[r2SCAN] orthorhombic Mn3Co4AlC (manganese cobalt aluminum carbide) [Pmmm]: conventional cell volume (Z = 1) = 101.1 Å³, volume per atom = 11.23 Å³
[r2SCAN] tetragonal Ba2PbSnO6 (barium lead tin oxide) [P4/mmm]: conventional cell volume (10 atoms) = 149.9 Å³
[r2SCAN] tetragonal Cu-Al compound CuAl4 [P4/nmm]: conventional cell volume (30 atoms) = 475.2 Å³
[r²SCAN+D3] monoclinic Mg(OH)2·H2O [P2_1]: conventional cell volume (16 atoms) = 118.7 Å³
[LDA] tetragonal ZrS2 (zirconium sulfide) [P4_2/nmc]: conventional cell volume (6 atoms) = 117.4 Å³
[r²SCAN+U] monoclinic CrTi2O6 (chromium titanium oxide) [C2/m]: conventional cell volume (36 atoms) = 364.7 Å³
[SevenNet-0 (machine-learned potential)] Fe [Fm-3m]: conventional cell volume (4 atoms) = 42.66 Å³
[PBEsol] orthorhombic Cs3KRb2Te6 (cesium potassium rubidium telluride) [Imm2]: conventional cell volume (24 atoms) = 1185 Å³, volume per atom = 49.37 Å³